Calculated properties

Compound	Symmetry	Case	Theory	Remark	Result	measured
Cd2Zn2SSe3	Amm2	-	CAM-B3LYP	-	elastic Debye temperature 252.4 K	-
LaPtSi (lanthanum platinum silicide)	P-6m2, No. 187	-	DFT (r2SCAN)	-	nearest neighbours (Pt–Si) 2.43 Å; nearest neighbours (La–Pt) 3.28 Å	-
Au2ZnSiTe4	I-42m, No. 121	-	r2SCAN+rVV10	has imaginary modes	most imaginary phonon frequency -11 cm-1	-
ZnTiF6 (zinc titanium fluoride)	R-3, No. 148	interstitial F, in the growth that favours it most	r2SCAN with HSE06 band edges	-	formation energy with Fermi level at valence band top (charge +1) 0.89 eV; formation energy with Fermi level at valence band top (charge 0) 2.31 eV; formation energy with Fermi level at valence band top (charge -1) 4.68 eV	-
MgMnCoPt	P42/mmc	-	hybrid DFT (HSE06)	doubtful: it includes the strain energy of another functional's geometry	energy relative to the F-43m order 23.93 meV/atom	-
Ga2In2B4As5P3	P1, No. 1	-	DFT (r2SCAN)	doubtful: it includes the strain energy of another functional's geometry	energy of mixing from InGaB2As4 and InGaB2P4 in the Cm structure -1.741 meV/atom	-
NiSe2O5	C2/c, No. 15	-	r2SCAN+U+rVV10	-	electrons per atom (filled shells, Ni 3d) 8.2; band centre from the valence band top (filled shells, Ni 3d) -3.03 eV; electrons per atom (filled shells, Se 4p) 2.1; band centre from the valence band top (filled shells, Se 4p) -5.21 eV; electrons per atom (filled shells, O 2p) 4.9; band centre from the valence band top (filled shells, O 2p) -3.30 eV	-
ScFeNi2C (scandium iron nickel carbide)	P4/mmm, No. 123	-	DFT (r2SCAN)	-	states at the Fermi level per eV per atom of its element (Sc 3d) 0.29; states at the Fermi level per eV per atom of its element (Fe 3d) 0.50; states at the Fermi level per eV per atom of its element (Ni 3d) 0.53; states at the Fermi level per eV per atom of its element (C 2p) 0.32	-
SrAl2GeO6	C2/c	N on O's site, site 8f at 0.14 0.21 0.7	hybrid DFT (HSE06)	-	transition level above valence band (+1/0) 1.09 eV; transition level below conduction band (+1/0) 4.53 eV; transition level above valence band (0/-1) 2.72 eV; transition level below conduction band (0/-1) 2.89 eV	-
CsNdS2	P63/mmc	-	r2SCAN+rVV10	-	isochoric specific heat at 298 K 0.278 J/(g K)	-
GaBiCaB2O7	Cmm2, No. 35	p-type conduction	r2SCAN with spin–orbit coupling	-	Seebeck coefficient at 600 K (doping 1e+18 per cm³) 753 μV/K; Seebeck coefficient at 600 K (doping 1e+19 per cm³) 555 μV/K; Seebeck coefficient at 600 K (doping 1e+20 per cm³) 358 μV/K; Seebeck coefficient at 600 K (doping 1e+21 per cm³) 170 μV/K	-
KHgScCl6	P-31c	-	r2SCAN+rVV10	-	electron mass (in the ab plane) 1.1 m_e	-
Na2NiPuO6	P21/c	-	r2SCAN+U	-	site moments (Ni) 1.05 μB; site moments (Pu) 1.23 μB	-
AgCuInF6	C2/c	(001) surface, ending in half a plane of Ag over F, from the bulk band edges	hybrid DFT (HSE06)	-	surface electron affinity 3.90 eV	-
Ca8Ni intermetallic	Fm-3m, No. 225	(110) slab, no spin	DFT (r2SCAN)	-	surface energy 0.52 J/m2	-
Mn5MgO9F	P1, No. 1	-	r2SCAN+U	-	magnetic moment 0.62 μB/atom	-
HfMn2As2 (hafnium manganese arsenide)	I4/mmm, No. 139	+0.5% biaxial strain in the (110) plane	DFT (PBEsol)	-	volume 14.6 Å³/atom	-
YbFe4Sb12	Im-3	-	DFT (r2SCAN)	metallic, and in good metals electrons carry most of the heat	bulk over shear modulus 1.36; longitudinal sound speed 4.30 km/s; transverse sound speed 2.62 km/s; mean sound speed 2.89 km/s; Debye temperature 304 K; minimum lattice thermal conductivity 0.66 W/(m K)	Debye temperature 190 K (filled skutterudite, polycrystal, calorimetric, fit between 5 and 15 K)
Ba2ZnSe3	Pnma	(101) surface, ending in half a plane of Zn over 2 Se	r2SCAN+rVV10	-	surface energy 0.67 J/m2	-
Cd2SePo	I-42d	-	r2SCAN-L	-	formation energy -0.51 eV/atom	-
MgCuF4 (magnesium copper fluoride)	P21/c, No. 14	-	DFT (r2SCAN)	-	density 4.087 g/cm³; lattice constant b 4.607 Å; lattice constant c 5.681 Å; β of the conventional cell 110.7 °	-
usovite-type V2CoCaBa2F14	-	-	r2SCAN+U	-	shear modulus 30.3 GPa; Young's modulus 79.0 GPa; Poisson ratio 0.30; density 4.51 g/cm³; hydrostatic bulk modulus 67.0 GPa; universal anisotropy index 0.15	-
GaB4As3Sb2	R3m, No. 160	-	PET-OMat-S (machine-learned potential)	without LO-TO splitting	highest zone-center phonon 671 cm-1	-
Cr2K2HAsO10	P3221, No. 154	-	DFT (r2SCAN)	-	density 2.86 g/cm³	-
CuAlS0.75Se1.25	I-42d	random alloy	hybrid DFT (HSE06)	-	calculated band gap 2.57 eV	-
CuIn intermetallic	I4/m, No. 87	neutral vacancy on the In sublattice, 24-atom cell, In-rich	r2SCAN+SOC	doubtful: it includes the strain energy of another functional's geometry	formation energy 1.27 eV	-
Nb2CS2/single-layer SnS contact	-	-	r2SCAN+rVV10	-	unrelaxed work of separation 0.408 J/m²; spacing 2.996 Å; work function of the contact 5.797 eV; change of vacuum level on adding the sheet -0.877 eV	-
Ag2ZnSiS4	Pmn21	B substituting for Si, 1 in 4	PET-OMat-S (machine-learned potential)	-	substitution energy 1.39 eV	-
MgPt2	C2/m	-	DFT (r2SCAN)	-	mean Bader basin volume (Mg) 5.1 Å³; mean Bader basin volume (Pt) 20.5 Å³	-
Hf5Te4 (hafnium telluride)	I4/m, No. 87	+1.5% shear strain between [001] and [100]	MS1	-	density of states within about 0.2 eV of the Fermi level 0.537 states/eV per atom	-
Mg5ZnIn2 intermetallic	I4/mmm, No. 139	-	DFT (r2SCAN)	-	states at the Fermi level 0.33 per eV per atom	-
Hf8Rh2O (hafnium rhodium oxide)	C2/m, No. 12	-	DFT (r2SCAN)	-	absorption of a small sphere in water (400 to 700 nm) 14 μm²/μm³; absorption of a small sphere in water (700 to 1350 nm) 4.9 μm²/μm³	-